{"formula": "orthorhombic CeU3B3C5", "sg": "Pmm2, No. 25", "xc": "r2SCAN", "volume [Å³/atom]": 11.9}
{"formula": "orthorhombic Y2ScRhGa3Si2", "sg": "Amm2, No. 38", "xc": "r2SCAN", "volume [Å³/atom]": 18.3}